HSE run on Sb3Ga2N4As (R3m), on the lattice of In3Ga2N4As finished: calculated band gap = 0.00 eV
HSE run on AuICl6 (P-1, No. 2) finished: calculated band gap = 1.61 eV
r2SCAN+U+rVV10 run on InMnPbCl5 (C2/c, No. 15) finished: calculated band gap = 3.50 eV
HSE run on Ba2SnTe2S2 (P21/m) finished: calculated band gap = 1.40 eV
HSE run on WAl3O6 (R32, No. 155) finished: calculated band gap = 2.02 eV
HSEsol run on CaCu2In2S5 (P1) finished: calculated band gap = 1.21 eV
HSE run on Re2CrSr4O12 (R-3m, No. 166) finished: calculated band gap = 0.00 eV
r²SCAN run on ordered Sn0.875Si0.125 (Cm, No. 8) finished: calculated band gap = 0.00 eV
PBEsol+DMFT run on TlCdCrBr6 (P312) finished: calculated band gap = 1.75 eV
HSE run on Gd3CI3 (P21/m, No. 11) finished: calculated band gap = 0.24 eV
HSE run on CdBa2F6 (Immm, No. 71) finished: calculated band gap = 6.83 eV
PBEsol+D3(BJ) run on ordered BaSe0.25S0.25Te0.5 (Pmm2, No. 25) finished: calculated band gap = 1.48 eV